Q: What does DFT-r2SCAN give for CeAgPb intermetallic in P6₃mc?
A: The maximum spin moment within an atomic sphere is 1.08 μ_B and the min E(other magnetic orders) − min E(altermagnetic orders) is -16 meV per magnetic atom.

Q: What does DFT-r2SCAN give for CrMnAlB2 in Amm2?
A: The maximum spin moment within an atomic sphere is 1.96 μ_B.